anatase HfO2 was studied in MACE-MPA-0+D3(BJ) (machine-learned potential), where its unit cell volume (Z = 4) equals 168.6 Å³ and its volume per atom equals 14.05 Å³. Within RPBE+D3, antifluorite Li2Se is found to have a cell volume V (12 atoms) of 207.2 Å³ and a volume per atom of 17.27 Å³. TiPt2Al3 (Pn-3m, cubic) was studied in r²SCAN, where its cell volume (12 atoms) equals 211.8 Å³ and its volume per atom equals 17.65 Å³. Ca2YMn3O9 (Pnma, orthorhombic) was studied in r2SCAN+U, where its volume of the conventional unit cell (60 atoms) equals 639.6 Å³. Mo2VS3Se3 (Cm, monoclinic) was studied in rev-vdW-DF2, where its conventional cell volume equals 338.4 Å³, its number of atoms in the cell equals 18 and its volume per atom equals 18.80 Å³. BaCu2Te2 (Pnma, orthorhombic) was studied in r2SCAN+rVV10, where its unit-cell volume (20 atoms) equals 506.6 Å³. Rb3Mg2H7 (I4/mmm, tetragonal) was studied in r²SCAN, where its unit cell volume equals 379.9 Å³ and its number of atoms in the cell equals 24. Within GGA-PBEsol, Ba2HfFeO6 (Fm-3m) is found to have a volume of the unit cell of 503.9 Å³ and a number of atoms in the cell of 40. BaLaS2F (P4/nmm, tetragonal) was studied in r2SCAN+D4, where its unit cell volume (10 atoms) equals 259.2 Å³. Within r2SCAN+U, Cu3Mg2TaO6 (C2/m, monoclinic) is found to have a unit cell volume of 283.4 Å³ and a number of formula units Z of 2. FeIr2Rh2 (Cm, monoclinic) was studied in HSE (remark: not the ground state), where its unit cell volume equals 136.6 Å³, its number of atoms in the cell equals 10 and its volume per atom equals 13.66 Å³. Within r2SCAN+rVV10, C14H18O10S2 (P-1, triclinic) is found to have a unit cell volume (Z = 1) of 431.2 Å³.